DFT results

r²SCAN predicts that ZrFe3 (P-4m2) has a shear modulus of 85 GPa and a Young's modulus of 213 GPa.
r²SCAN+U gives MnV4O12 (C2) a shear modulus of 28 GPa and a Young's modulus of 72 GPa.
r²SCAN gives La₃Pd₅Si (#74) a shear modulus of 26.0 GPa, a Young's modulus of 71.3 GPa, a Poisson ratio of 0.37, a density of 8.56 g/cm³, a hydrostatic bulk modulus of 91.1 GPa and a universal anisotropy index of 0.10.
r²SCAN predicts that Sr₂BeGe₂O₇ (#113) has a shear modulus of 51.1 GPa, a Young's modulus of 131 GPa, a Poisson ratio of 0.28, a density of 4.56 g/cm³, a hydrostatic bulk modulus of 101 GPa and a universal anisotropy index of 0.19.